Computed values

titanium selenide TiSe2 in P63/mmc, #194 by r2SCAN+rVV10 -> distance to the convex hull 66 meV/atom, cohesion energy 4.68 eV/atom, electronic DOS g(E_F) 0.29 per eV per atom, bare Sommerfeld coefficient 2.07 mJ/(mol K²), crystallographic density D_x 5.20 g/cc; vs lab value: TiSe2 (P-3m1): cohesive energy = 4.49 eV per atom (heats of formation); TiSe2 (hexagonal, P-3m1): density = 5.26 g/cm³
intermetallic TiNiGa in P-6m2, #187 by DFT-r2SCAN -> distance to the convex hull 69 meV/atom, cohesion energy 4.57 eV/atom, electronic DOS g(E_F) 0.48 per eV per atom, bare Sommerfeld coefficient 3.36 mJ/(mol K²), crystallographic density D_x 7.09 g/cc
intermetallic Ba2SrAg3 in P4/mmm, #123 by DFT-r2SCAN -> distance to the convex hull 49 meV/atom, cohesion energy 2.64 eV/atom, electronic DOS g(E_F) 0.92 per eV per atom, bare Sommerfeld coefficient 12.96 mJ/(mol K²), crystallographic density D_x 5.84 g/cc
intermetallic Mg6ZnIn12 in R-3, #148 by DFT-r2SCAN -> distance to the convex hull 70 meV/atom, cohesion energy 2.17 eV/atom, electronic DOS g(E_F) 0.42 per eV per atom, bare Sommerfeld coefficient 18.6 mJ/(mol K²), crystallographic density D_x 5.80 g/cc
strontium scandium phosphide SrScP in P4/nmm, #129 by r2SCAN+rVV10 -> distance to the convex hull 104 meV/atom, cohesion energy 4.29 eV/atom, electronic DOS g(E_F) 0.47 per eV per atom, bare Sommerfeld coefficient 3.33 mJ/(mol K²), crystallographic density D_x 3.19 g/cc
intermetallic Mg2PdAu4 in I4/mmm, #139 by DFT-r2SCAN -> distance to the convex hull 51 meV/atom, cohesion energy 3.49 eV/atom, electronic DOS g(E_F) 0.27 per eV per atom, bare Sommerfeld coefficient 4.34 mJ/(mol K²), crystallographic density D_x 12.27 g/cc, heat of formation with spin-orbit effects included -0.472 eV/atom
Ba2MgSbO6 in R-3m by DFT-r2SCAN -> distance to the convex hull 108 meV/atom, cohesion energy 4.94 eV/atom, electronic DOS g(E_F) 0.44 per eV per atom, bare Sommerfeld coefficient 10.4 mJ/(mol K²), crystallographic density D_x 5.96 g/cc, heat of formation with spin-orbit effects included -2.398 eV/atom
thallium lead neptunium oxide TlPb2NpO8 in Cmmm, #65 by DFT-r2SCAN -> distance to the convex hull 72 meV/atom, cohesion energy 4.49 eV/atom, electronic DOS g(E_F) 0.16 per eV per atom, bare Sommerfeld coefficient 4.4 mJ/(mol K²), crystallographic density D_x 9.23 g/cc, heat of formation with spin-orbit effects included -1.556 eV/atom
strontium nickel germanide SrNiGe2 in Cmcm, #63 by DFT-r2SCAN -> distance to the convex hull 0.0 meV/atom, cohesion energy 4.10 eV/atom, electronic DOS g(E_F) 0.51 per eV per atom, bare Sommerfeld coefficient 4.80 mJ/(mol K²), crystallographic density D_x 6.13 g/cc
intermetallic YZrIr in P-62m, #189 by DFT-r2SCAN -> distance to the convex hull 71 meV/atom, cohesion energy 6.40 eV/atom, electronic DOS g(E_F) 0.91 per eV per atom, bare Sommerfeld coefficient 6.42 mJ/(mol K²), crystallographic density D_x 9.29 g/cc, heat of formation with spin-orbit effects included -0.761 eV/atom
yttrium scandium silicide Y2Sc3Si4 in Pnma, #62 by DFT-r2SCAN -> distance to the convex hull 0.0 meV/atom, cohesion energy 5.23 eV/atom, electronic DOS g(E_F) 0.79 per eV per atom, bare Sommerfeld coefficient 16.83 mJ/(mol K²), crystallographic density D_x 3.85 g/cc
Ni2PtCu2Ga2 in C2/m by DFT-r2SCAN -> distance to the convex hull 75 meV/atom, cohesion energy 4.34 eV/atom, electronic DOS g(E_F) 0.46 per eV per atom, bare Sommerfeld coefficient 7.56 mJ/(mol K²), crystallographic density D_x 10.99 g/cc, heat of formation with spin-orbit effects included -0.270 eV/atom
cesium cadmium plutonium chloride Cs3Cd2PuCl9 in P-3m1, #164 by r2SCAN+U -> distance to the convex hull 56 meV/atom, electronic DOS g(E_F) 0.24 per eV per atom, bare Sommerfeld coefficient 8.5 mJ/(mol K²), crystallographic density D_x 4.16 g/cc, DOS(E_F) (with SOC) 0.25 per eV per atom
intermetallic BaMg3Au in P21/m, #11 by DFT-r2SCAN -> distance to the convex hull 77 meV/atom, cohesion energy 2.44 eV/atom, electronic DOS g(E_F) 0.46 per eV per atom, bare Sommerfeld coefficient 5.45 mJ/(mol K²), crystallographic density D_x 4.96 g/cc, heat of formation with spin-orbit effects included -0.324 eV/atom
Ti3CNS in P-3m1 by DFT-r2SCAN -> distance to the convex hull 83 meV/atom, cohesion energy 6.42 eV/atom, electronic DOS g(E_F) 0.42 per eV per atom, bare Sommerfeld coefficient 5.94 mJ/(mol K²), crystallographic density D_x 4.89 g/cc
yttrium iridium silicide Y3Ir3Si in C2/m, #12 by DFT-r2SCAN -> distance to the convex hull 50 meV/atom, cohesion energy 6.44 eV/atom, electronic DOS g(E_F) 0.44 per eV per atom, bare Sommerfeld coefficient 7.28 mJ/(mol K²), crystallographic density D_x 10.17 g/cc, heat of formation with spin-orbit effects included -0.935 eV/atom